Calculated properties

ordered Cs₀.₅K₀.₅Br (space group Fm-3m, No. 225) by HSE06 → calculated Eg (direct) 5.268 eV
Ca2GeO4 (space group Ama2) by rigid-ion Morse (force field) → lowest optical-branch frequency at the BZ center (negative for an imaginary mode) 72.90 1/cm
Ru2InSn (space group Fm-3m) by r2SCAN → Fermi-level density of states 0.32 per eV per atom
HoNi₂B₂C (holmium nickel borocarbide) (space group I4/mmm, No. 139) by r2SCAN → per-atom electron population of the occupied Ho(5d) states 2.0, barycentre of the filled part of the Ho 5d band referenced to the Fermi energy -4.15 eV, per-atom electron population of the occupied Ni(3d) states 8.8, barycentre of the filled part of the Ni 3d band referenced to the Fermi energy -2.64 eV, per-atom electron population of the occupied B(2p) states 2.6, barycentre of the filled part of the B 2p band referenced to the Fermi energy -4.98 eV
Ge₄Pd₃PtTi₄ (space group P-43m, No. 215) by PET-OMat-S (machine-learned potential) → G_VRH 55.56 GPa, VRH Young's modulus 146.8 GPa, ω_max(Γ) of the simulation cell 272.9 1/cm, mixing enthalpy with respect to F-43m TiPtGe and F-43m TiPdGe 0.929 meV/atom, Voigt-Reuss-Hill Poisson ratio ν_VRH 0.321, longitudinal sound velocity vl (polycrystalline) 5.206 km s⁻¹
ZnTe (zinc telluride), Hf on the Zn site by HSE06 → emission FWHM at 300 K for electron capture in charge state +2 0.23 eV
C4H7BrINTe2 (space group Cc) by r2SCAN (remark: doubtful) → electron effective mass m* 2.61 m_e
C₉H₂₄Cl₂N₂O (space group P-1, No. 2) by r2SCAN+rVV10 shifted to the HSE06 gap → refractive index extrapolated to infinite wavelength 1.57, electronic part of the relative permittivity (εel) 2.48, refractive index at 589 nm 1.59, birefringence Δn at long wavelengths 0.012, birefringence Δn at 589 nm 0.013, constringence 62